First-principles data

Calculations on C5Si4Sn in P3m1, no. 156 with PBEsol yield a volume of the conventional unit cell of 114.4 Å³ and a number of formula units Z of 1.

With r2SCAN-L, we obtain for CuAl2 (copper dialuminide) in Cmmm, no. 65 a volume of the conventional unit cell (Z = 4) of 170.7 Å³ and a volume per atom of 14.23 Å³.

Calculations on NbNiAl in Cmcm with PBE yield a volume of the conventional unit cell (Z = 8) of 341.8 Å³.

With PET-MAD-S 1.6 (machine-learned potential), we obtain for Br2CaClNa in Cmcm, no. 63 a volume of the conventional unit cell of 558.9 Å³ and a number of atoms in the cell of 20.

Calculations on In2Ga4PAs5 in P3m1 with HISS yield a volume of the conventional unit cell of 285.4 Å³ and a number of atoms in the cell of 12.

With PBE, we obtain for Cu (copper) in Fm-3m, no. 225 a volume of the conventional unit cell (4 atoms) of 48.77 Å³.

Calculations on La2PbSnO6 in R-3 with PBEsol+D3(BJ) yield a volume of the conventional unit cell (hexagonal axes) of 471.1 Å³ and a number of formula units Z of 3.

Calculations on Hg3Mg2S5 in I-4m2, no. 119 with r2SCAN+rVV10 yield a volume of the conventional unit cell of 486.8 Å³ and a number of formula units Z of 2.

With AM05, we obtain for Pb4(BO3)2(SO4) in P21/c a volume of the conventional unit cell (68 atoms) of 1023 Å³.

With r2SCAN, we obtain for LiSi2O4(OH) in C2/m a volume of the conventional unit cell (Z = 8) of 823.7 Å³ and a volume per atom of 11.44 Å³.

With r2SCAN, we obtain for AlCNb2 MAX phase a volume of the conventional unit cell (Z = 2) of 116.4 Å³.

With HSE12s, we obtain for C3GePbSi2Sn in Cm, no. 8 a volume of the conventional unit cell (Z = 2) of 249.3 Å³ and a volume per atom of 15.58 Å³.

With r2SCAN+rVV10, we obtain for Hf2PtS3Se3 in Cm, no. 8 a volume of the conventional unit cell (18 atoms) of 402.0 Å³.

Calculations on MgCu3 in Pmmn with PET-MAD-S 1.6 (machine-learned potential) yield a volume of the conventional unit cell (8 atoms) of 104.3 Å³.

Calculations on GeMg8O16Si3 in Pm, no. 6 with PBEsol yield a volume of the conventional unit cell of 294.2 Å³, a number of formula units Z of 1 and a volume per atom of 10.51 Å³.

Calculations on La3Pt3InGa2 in Amm2 with r2SCAN yield a volume of the conventional unit cell (Z = 2) of 405.0 Å³.

Calculations on AgCuGaSe4Zn in I-4, no. 82 with r2SCAN+rVV10 yield a volume of the conventional unit cell (Z = 2) of 363.2 Å³ and a volume per atom of 22.70 Å³.

With rVV10, we obtain for Sn3TiS7Te in P3m1 a volume of the conventional unit cell of 285.4 Å³ and a number of atoms in the cell of 12.

Calculations on Hf2GaSi in P21/m with r2SCAN yield a volume of the conventional unit cell of 141.4 Å³ and a number of formula units Z of 2.

With PBE, we obtain for LiMg2Zn in Fm-3m a volume of the conventional unit cell (Z = 4) of 290.2 Å³ and a volume per atom of 18.14 Å³.

With r2SCAN+D4, we obtain for Hg(NO3)I (mercury(II) iodide nitrate) in Pnma, no. 62 a volume of the conventional unit cell of 491.0 Å³ and a number of atoms in the cell of 24.

With PBEsol, we obtain for Au2Cu in Cmmm, no. 65 a volume of the conventional unit cell (12 atoms) of 182.9 Å³ and a volume per atom of 15.24 Å³.

Calculations on NbSi2Ti in R-3m, no. 166 with SevenNet-l3i5 (machine-learned potential) (remark: doubtful: it relaxed to a cell whose proportions differ from the given one's by over 8%) yield a volume of the conventional unit cell (hexagonal axes, Z = 3) of 203.2 Å³.

With AM05, we obtain for CaCoNiP2 in I-4m2, no. 119 a volume of the conventional unit cell of 136.9 Å³ and a number of formula units Z of 2.

With rVV10, we obtain for C5FeS5 in C2/c, no. 15 a volume of the conventional unit cell of 976.6 Å³ and a number of formula units Z of 4.

With r2SCAN, we obtain for CuSY2 in P2_1/m, no. 11 a volume of the conventional unit cell (Z = 2) of 172.5 Å³.

With PBE, we obtain for KGeF5 in P63/mmc a volume of the conventional unit cell of 447.7 Å³ and a number of formula units Z of 2.

Calculations on B8N3Sc6V in P-3m1, no. 164 with r2SCAN yield a volume of the conventional unit cell of 180.7 Å³, a number of atoms in the cell of 18 and a volume per atom of 10.04 Å³.

Calculations on Na3LiH4Se4 in P1 with r2SCAN yield a volume of the conventional unit cell of 278.1 Å³ and a number of formula units Z of 1.

With PBEsol, we obtain for Hg2La in P6/mmm, no. 191 a volume of the conventional unit cell of 75.81 Å³ and a number of atoms in the cell of 3.

With r2SCAN, we obtain for YScO2(O2) in Cm a volume of the conventional unit cell (Z = 2) of 140.6 Å³.

With PET-OMat-S (machine-learned potential), we obtain for ZrO2 in P42/nmc a volume of the conventional unit cell (Z = 2) of 69.34 Å³.